SCAN+rVV10 predicts that KNaRbSb (space group F-43m) has a volume of the conventional unit cell of 537.4 Å³, a number of atoms in the cell of 16 and a volume per atom of 33.58 Å³.